Computed values

* CdZn3O4 [P3m1]: DFT-r2SCAN frequency of the strongest IR mode 360 cm^-1, integrated IR intensity (strongest peak) 2455 km/mol, sum of IR intensities 4252 km/mol, maximum polar LO phonon wavenumber 581 cm^-1
* AlB2-type TaB<sub>2</sub> [P6/mmm]: PET-MAD-S 1.6 (machine-learned potential) (remark: without LO-TO splitting) highest-frequency Γ mode without LO–TO splitting 831 cm^-1
* Rb<sub>2</sub>TiOs<sub>3</sub>O<sub>12</sub> [C2]: DFT-r2SCAN ΔH<sub>f</sub> -1.66 eV per atom
* Ga<sub>2</sub>SbP [P-4m2]: r2SCAN+rVV10 CBM effective mass 0.12 m₀